Simulation summary

At the PBE level, U2BeB (No. 8) shows a unit cell volume (Z = 2) of 115.9 Å³.
At the TM level, InBi (No. 129) (remark: doubtful: it relaxed to a cell whose proportions differ from the given one's by over 8%) shows a unit cell volume of 115.6 Å³, a number of formula units Z of 2 and a volume per atom of 28.89 Å³.
At the MACE-MPA-0 (machine-learned potential) level, Sn4O5 (No. 87) shows a unit cell volume (Z = 2) of 300.6 Å³ and a volume per atom of 16.70 Å³.
At the r²SCAN level, RbHg2 (Imma) shows a unit cell volume of 416.9 Å³ and a number of formula units Z of 4.
At the r2SCAN+rVV10 level, ScAlTe3 (No. 40) shows a unit cell volume (Z = 4) of 667.8 Å³ and a volume per atom of 33.39 Å³.
According to r2SCAN+rVV10, RbLiNpCl5 (No. 15) has a unit cell volume of 976.0 Å³ and a number of atoms in the cell of 32.
According to r2SCAN+U, Cu3MnO6 (P21/c) has a unit cell volume (20 atoms) of 193.0 Å³ and a volume per atom of 9.650 Å³.
According to PET-OMat-S (machine-learned potential), Mn2ZnAl (P4/mmm) has a unit cell volume of 53.43 Å³, a number of formula units Z of 1 and a volume per atom of 13.36 Å³.
According to PBEsol, SnHfO4 (Cmmm) has a unit cell volume (Z = 2) of 150.3 Å³ and a volume per atom of 12.52 Å³.
At the PET-OMAD-S+D3(BJ) (machine-learned potential) level, ordered MgBr0.5I1.5 (No. 6) shows a unit cell volume (6 atoms) of 177.2 Å³ and a volume per atom of 29.53 Å³.
According to PBEsol, YNiRh (P-6m2) has a unit cell volume of 53.15 Å³ and a number of formula units Z of 1.
According to HSE06, Ag2CdGeTe4 (I-4) has a unit cell volume of 520.2 Å³, a number of atoms in the cell of 16 and a volume per atom of 32.51 Å³.